{"formula": "Lu2NiGe3", "sg": "P6/mmm, no. 191", "xc": "r²SCAN", "unit-cell volume [Å³]": 222.7, "number of atoms in the cell": 12}